Simulation summary

According to r2SCAN, La3PN5 in I4/mcm, No. 140 has an EFG V_zz (P) of -1.23 ×10²¹ V/m² and a P quadrupolar asymmetry parameter η_Q of 0.00.
At the r2SCAN level, Ba2ScPt7As3 in I-4m2, No. 119 shows an EFG V_zz (Ba) of 5.49 ×10²¹ V/m², a Ba quadrupolar asymmetry parameter η_Q of 0.50, an unsigned quadrupole coupling constant (QCC) of Ba of 31.3 MHz, a Ba NQR frequency ν_NQR (highest line) of 16.3 MHz, an EFG V_zz (Sc) of -0.07 ×10²¹ V/m² and a Sc quadrupolar asymmetry parameter η_Q of 0.00.
At the r²SCAN+rVV10 level, K3La2YS6 in C2/m, No. 12 shows an EFG V_zz (La) of 6.29 ×10²¹ V/m², a La quadrupolar asymmetry parameter η_Q of 0.02, an unsigned quadrupole coupling constant (QCC) of La of 31.3 MHz, a La NQR frequency ν_NQR (highest line) of 6.71 MHz, an EFG V_zz (Y) of 1.59 ×10²¹ V/m² and an Y quadrupolar asymmetry parameter η_Q of 0.05.
According to r2SCAN, HfNiRhCu in Pmmm, No. 47 has an EFG V_zz (Hf) of 2.91 ×10²¹ V/m², a Hf quadrupolar asymmetry parameter η_Q of 0.02, an unsigned quadrupole coupling constant (QCC) of Hf of 237 MHz, a Hf NQR frequency ν_NQR (highest line) of 50.8 MHz, an EFG V_zz (Ni) of 3.84 ×10²¹ V/m² and a Ni quadrupolar asymmetry parameter η_Q of 0.98.
According to r²SCAN+rVV10, ScAsS3 in Pnma has an EFG V_zz (Sc) of -0.47 ×10²¹ V/m², a Sc quadrupolar asymmetry parameter η_Q of 0.68, an unsigned quadrupole coupling constant (QCC) of Sc of 2.51 MHz, a Sc NQR frequency ν_NQR (highest line) of 0.511 MHz, an EFG V_zz (As) of -13.7 ×10²¹ V/m² and an As quadrupolar asymmetry parameter η_Q of 0.06.
According to r2SCAN, YPtAuZn in R3m has an EFG V_zz (Y) of -4.44 ×10²¹ V/m², an Y quadrupolar asymmetry parameter η_Q of 0.00, an EFG V_zz (Zn) of 7.68 ×10²¹ V/m², a Zn quadrupolar asymmetry parameter η_Q of 0.00, an unsigned quadrupole coupling constant (QCC) of Zn of 22.7 MHz and a Zn NQR frequency ν_NQR (highest line) of 6.80 MHz.
At the r²SCAN+rVV10 level, C8H12CoN2O4S in Pmc2_1, No. 26 shows an EFG V_zz (N) of -6.61 ×10²¹ V/m², a N quadrupolar asymmetry parameter η_Q of 0.36, an unsigned quadrupole coupling constant (QCC) of N of 3.27 MHz, a N NQR frequency ν_NQR (highest line) of 2.74 MHz, an EFG V_zz (Co) of -11.9 ×10²¹ V/m² and a Co quadrupolar asymmetry parameter η_Q of 0.93.
At the r2SCAN level, YZrZn in Cmcm shows an EFG V_zz (Y) of -3.85 ×10²¹ V/m², an Y quadrupolar asymmetry parameter η_Q of 0.97, an EFG V_zz (Zr) of 6.68 ×10²¹ V/m², a Zr quadrupolar asymmetry parameter η_Q of 0.63, an unsigned quadrupole coupling constant (QCC) of Zr of 28.4 MHz and a Zr NQR frequency ν_NQR (highest line) of 8.00 MHz.
According to r²SCAN+rVV10, Sr2Ag2BiAs in P-6m2, No. 187 has an EFG V_zz (Sr) of 0.57 ×10²¹ V/m², a Sr quadrupolar asymmetry parameter η_Q of 0.00, an unsigned quadrupole coupling constant (QCC) of Sr of 4.23 MHz, a Sr NQR frequency ν_NQR (highest line) of 0.705 MHz, an EFG V_zz (Bi) of -17.4 ×10²¹ V/m² and a Bi quadrupolar asymmetry parameter η_Q of 0.00.
According to r2SCAN, AgAl4 in I4/mmm has an EFG V_zz (Ag) of -0.28 ×10²¹ V/m² and an Ag quadrupolar asymmetry parameter η_Q of 0.00.
At the r2SCAN level, Cr5B2P in I4/mcm shows an EFG V_zz (B) of 0.29 ×10²¹ V/m², a B quadrupolar asymmetry parameter η_Q of 0.31, an unsigned quadrupole coupling constant (QCC) of B of 0.284 MHz, a B NQR frequency ν_NQR (highest line) of 0.144 MHz, an EFG V_zz (P) of 3.02 ×10²¹ V/m² and a P quadrupolar asymmetry parameter η_Q of 0.00.
According to r2SCAN, YSc(BO3)2 in R-3 has an EFG V_zz (Y) of -5.02 ×10²¹ V/m², an Y quadrupolar asymmetry parameter η_Q of 0.00, an EFG V_zz (Sc) of -1.64 ×10²¹ V/m², a Sc quadrupolar asymmetry parameter η_Q of 0.00, an unsigned quadrupole coupling constant (QCC) of Sc of 8.72 MHz and a Sc NQR frequency ν_NQR (highest line) of 1.87 MHz.
At the r2SCAN level, WPdPt4 in Pmmm, No. 47 shows an EFG V_zz (W) of 5.16 ×10²¹ V/m² and a Pd quadrupolar asymmetry parameter η_Q of 0.88.
According to r2SCAN, ZrTi5Rh6 in Cmmm, No. 65 has an EFG V_zz (Zr) of -4.19 ×10²¹ V/m², a Zr quadrupolar asymmetry parameter η_Q of 0.10, an unsigned quadrupole coupling constant (QCC) of Zr of 17.9 MHz and a Zr NQR frequency ν_NQR (highest line) of 5.34 MHz.
According to r2SCAN, Ba2La2O5 in Pnma has an EFG V_zz (Ba) of 11.0 ×10²¹ V/m², a Ba quadrupolar asymmetry parameter η_Q of 0.90, an unsigned quadrupole coupling constant (QCC) of Ba of 62.6 MHz and a Ba NQR frequency ν_NQR (highest line) of 35.3 MHz.
At the r2SCAN level, ErMnSi in Pnma, No. 62 shows an EFG V_zz (Mn) of 1.96 ×10²¹ V/m², a Mn quadrupolar asymmetry parameter η_Q of 0.78, an unsigned quadrupole coupling constant (QCC) of Mn of 15.6 MHz, a Mn NQR frequency ν_NQR (highest line) of 4.29 MHz, an EFG V_zz (Si) of 1.73 ×10²¹ V/m² and a Si quadrupolar asymmetry parameter η_Q of 0.41.
According to r2SCAN, VMo4Al in C2/m, No. 12 has an EFG V_zz (V) of 0.66 ×10²¹ V/m², a V quadrupolar asymmetry parameter η_Q of 0.28, an unsigned quadrupole coupling constant (QCC) of V of 0.828 MHz, a V NQR frequency ν_NQR (highest line) of 0.176 MHz, an EFG V_zz (Al) of -0.79 ×10²¹ V/m² and an Al quadrupolar asymmetry parameter η_Q of 0.55.
At the r2SCAN level, AgGa5S8 in P-42m, No. 111 shows an EFG V_zz (Ag) of -6.26 ×10²¹ V/m² and an Ag quadrupolar asymmetry parameter η_Q of 0.00.
According to r²SCAN+rVV10, C14H15NO in P-1 has an EFG V_zz (O) of 14.7 ×10²¹ V/m², an O quadrupolar asymmetry parameter η_Q of 0.81, an unsigned quadrupole coupling constant (QCC) of O of 9.11 MHz, an O NQR frequency ν_NQR (highest line) of 2.49 MHz, an EFG V_zz (N) of -8.36 ×10²¹ V/m² and a N quadrupolar asymmetry parameter η_Q of 0.28.
At the r²SCAN+U level, CaZnMn(AsO4)2(OH)·H2O in P1 shows an EFG V_zz (Ca) of 3.45 ×10²¹ V/m², a Ca quadrupolar asymmetry parameter η_Q of 0.95, an unsigned quadrupole coupling constant (QCC) of Ca of 3.40 MHz, a Ca NQR frequency ν_NQR (highest line) of 0.658 MHz, an EFG V_zz (Zn) of -3.61 ×10²¹ V/m² and a Zn quadrupolar asymmetry parameter η_Q of 0.67.
At the r2SCAN level, CrPdP in P-62m, No. 189 shows an EFG V_zz (Cr) of -1.19 ×10²¹ V/m², a Cr quadrupolar asymmetry parameter η_Q of 1, an unsigned quadrupole coupling constant (QCC) of Cr of 4.31 MHz and a Cr NQR frequency ν_NQR (highest line) of 2.49 MHz.
At the r2SCAN level, Li3CaCoN3 in R-3, No. 148 shows an EFG V_zz (Li) of -0.11 ×10²¹ V/m², a Li quadrupolar asymmetry parameter η_Q of 0.09, an unsigned quadrupole coupling constant (QCC) of Li of 0.108 MHz, a Li NQR frequency ν_NQR (highest line) of 0.054 MHz, an EFG V_zz (Ca) of -1.95 ×10²¹ V/m² and a Ca quadrupolar asymmetry parameter η_Q of 0.00.
According to r²SCAN+rVV10, RbY2AgTe4 in Cmcm, No. 63 has an EFG V_zz (Rb) of 1.10 ×10²¹ V/m², a Rb quadrupolar asymmetry parameter η_Q of 0.82, an unsigned quadrupole coupling constant (QCC) of Rb of 3.56 MHz, a Rb NQR frequency ν_NQR (highest line) of 1.97 MHz, an EFG V_zz (Ag) of 3.48 ×10²¹ V/m² and an Ag quadrupolar asymmetry parameter η_Q of 0.96.
At the r²SCAN+U level, AgCuMnCl6 in C2/c, No. 15 shows an EFG V_zz (Ag) of 4.55 ×10²¹ V/m², an Ag quadrupolar asymmetry parameter η_Q of 0.27, an EFG V_zz (Cu) of -14.8 ×10²¹ V/m², a Cu quadrupolar asymmetry parameter η_Q of 0.00, an unsigned quadrupole coupling constant (QCC) of Cu of 78.9 MHz and a Cu NQR frequency ν_NQR (highest line) of 39.4 MHz.
According to r²SCAN+rVV10, La8Ir3Te4Se in R-3m, No. 166 has an EFG V_zz (Se) of 0.67 ×10²¹ V/m² and a Se quadrupolar asymmetry parameter η_Q of 0.00.
According to r²SCAN+rVV10, RbHgRuBr6 in P312, No. 149 has an EFG V_zz (Rb) of -2.97 ×10²¹ V/m², an unsigned quadrupole coupling constant (QCC) of Rb of 9.60 MHz and a Rb NQR frequency ν_NQR (highest line) of 4.80 MHz.
According to r2SCAN, Y3Ru2Sn in P4/mmm, No. 123 has an EFG V_zz (Ru) of 3.18 ×10²¹ V/m², a Ru quadrupolar asymmetry parameter η_Q of 0.00, an unsigned quadrupole coupling constant (QCC) of Ru of 35.3 MHz, a Ru NQR frequency ν_NQR (highest line) of 10.6 MHz, an EFG V_zz (Sn) of -6.88 ×10²¹ V/m² and a Sn quadrupolar asymmetry parameter η_Q of 0.00.
According to r2SCAN, BaLa2MgRu in P4/mmm, No. 123 has an EFG V_zz (Ba) of 4.94 ×10²¹ V/m², a Ba quadrupolar asymmetry parameter η_Q of 0.00, an unsigned quadrupole coupling constant (QCC) of Ba of 28.2 MHz, a Ba NQR frequency ν_NQR (highest line) of 14.1 MHz, an EFG V_zz (La) of -4.30 ×10²¹ V/m² and a La quadrupolar asymmetry parameter η_Q of 0.21.
At the r2SCAN level, Pt6Zn5Ge in Immm, No. 71 shows an EFG V_zz (Ge) of -3.26 ×10²¹ V/m², a Ge quadrupolar asymmetry parameter η_Q of 0.74, an unsigned quadrupole coupling constant (QCC) of Ge of 15.4 MHz and a Ge NQR frequency ν_NQR (highest line) of 2.45 MHz.
At the r2SCAN level, Sr2Pd3Si5 in Ibam, No. 72 shows an EFG V_zz (Sr) of 2.03 ×10²¹ V/m², a Sr quadrupolar asymmetry parameter η_Q of 0.45, an unsigned quadrupole coupling constant (QCC) of Sr of 15.0 MHz and a Sr NQR frequency ν_NQR (highest line) of 2.46 MHz.
According to r2SCAN, Mg2Al3B10 in P6/mmm has an EFG V_zz (Mg) of -0.18 ×10²¹ V/m², a Mg quadrupolar asymmetry parameter η_Q of 0.00, an unsigned quadrupole coupling constant (QCC) of Mg of 0.879 MHz and a Mg NQR frequency ν_NQR (highest line) of 0.264 MHz.
According to r2SCAN, RbAl(SO4)2 in P-3m1, No. 164 has an EFG V_zz (Rb) of 2.60 ×10²¹ V/m², a Rb quadrupolar asymmetry parameter η_Q of 0.00, an unsigned quadrupole coupling constant (QCC) of Rb of 8.39 MHz, a Rb NQR frequency ν_NQR (highest line) of 4.20 MHz, an EFG V_zz (Al) of 0.37 ×10²¹ V/m² and an Al quadrupolar asymmetry parameter η_Q of 0.00.